- NpCr2Ba3O9 in P-3m1: r2SCAN+U E above hull 0.0 meV/atom, ρ 7.30 g/cm^3
- BiPbF5 in P1: r2SCAN E above hull 53 meV/atom, crystal binding energy relative to isolated atoms 3.91 eV atom⁻¹, ρ 8.17 g/cm^3, E_form (SOC) -2.417 eV atom⁻¹
- OsSrLi2Cl8 in P-1: r2SCAN+rVV10 E above hull 77 meV/atom, crystal binding energy relative to isolated atoms 3.67 eV atom⁻¹, ρ 3.33 g/cm^3, E_form (SOC) -1.652 eV atom⁻¹
- PuTl2Rb3O6 in C2/m: r2SCAN+U E above hull 80 meV/atom, ρ 6.93 g/cm^3
- CdCaAsH in R-3m: r2SCAN E above hull 8 meV/atom, crystal binding energy relative to isolated atoms 2.80 eV atom⁻¹, ρ 4.72 g/cm^3
- IrK2H2F8 in P21/c: r2SCAN E above hull 0.0 meV/atom, crystal binding energy relative to isolated atoms 3.78 eV atom⁻¹, ρ 3.83 g/cm^3, E_form (SOC) -2.219 eV atom⁻¹
- YbBi2S4 in Pnma: r2SCAN E above hull 58 meV/atom, crystal binding energy relative to isolated atoms 3.59 eV atom⁻¹, ρ 7.14 g/cm^3, E_form (SOC) -0.885 eV atom⁻¹
- C5H5O4Cl in P-1: r2SCAN+rVV10 E above hull 188 meV/atom, crystal binding energy relative to isolated atoms 4.83 eV atom⁻¹, ρ 1.73 g/cm^3
- LaTeCl in P4/nmm: r2SCAN+rVV10 E above hull 0.0 meV/atom, crystal binding energy relative to isolated atoms 5.05 eV atom⁻¹, ρ 5.89 g/cm^3, E_form (SOC) -2.360 eV atom⁻¹
- VCs2OF5 in I4mm: r2SCAN E above hull 0.0 meV/atom, crystal binding energy relative to isolated atoms 4.55 eV atom⁻¹, ρ 3.91 g/cm^3
- Sr2CsBr5 in Immm: r2SCAN+rVV10 E above hull 28 meV/atom, crystal binding energy relative to isolated atoms 3.84 eV atom⁻¹, ρ 4.14 g/cm^3
- Li2Cu2O9S2 in P42: r2SCAN E above hull 3 meV/atom, crystal binding energy relative to isolated atoms 4.37 eV atom⁻¹, ρ 3.31 g/cm^3
- NpSc2Ca3N6 in C2/m: r2SCAN E above hull 3 meV/atom, crystal binding energy relative to isolated atoms 5.62 eV atom⁻¹, ρ 5.50 g/cm^3, E_form (SOC) -1.692 eV atom⁻¹
- MoAlCa2O5 in Cc: r2SCAN+U E above hull 26 meV/atom, ρ 4.06 g/cm^3
- K2YGaI6 in R3: r2SCAN+rVV10 E above hull 66 meV/atom, crystal binding energy relative to isolated atoms 3.15 eV atom⁻¹, ρ 3.85 g/cm^3, E_form (SOC) -1.342 eV atom⁻¹
- FeMnLa2O6 in C2/m: r2SCAN+U E above hull 21 meV/atom, ρ 6.57 g/cm^3